Crystal; Space group; Functional; Valence-band separation Ev1 − Ev2 [eV]
orthorhombic CsP5; Pmc2_1, No. 26; r²SCAN+rVV10; 0.00
SrSeF6; Fm-3m; r2SCAN; 2.23
monoclinic K2ErSbTe4; P2/m, No. 10; r²SCAN+rVV10; 0.25
trigonal Ca2(CN2)F2; P-3m1, No. 164; r2SCAN; 0.00